Computed values

| Compound | Space group | Functional | m$_{e}$* (DOS) [mₑ] | Effective density of states in the conduction band at 300 K [cm⁻³] | Spacing of the two lowest CBs [eV] | Effective mass of holes [mₑ] | Density of states effective mass of holes [mₑ] | N$_{V}$ (300 K) [cm⁻³] |
|---|---|---|---|---|---|---|---|---|
| BaLaAgTe3 | P21/m | r2SCAN+rVV10 | 0.81 | 1.8e+19 | 0.43 | 0.93 | 1.8 | 6.1e+19 |